{"compound": "AlNbO6Sr2", "space_group": "P4/mmm", "system": "P4/mmm ordering, 33% unlike pairs", "method": "GAM", "energy relative to the ordered Fm-3m structure [meV atom⁻¹]": 48.52}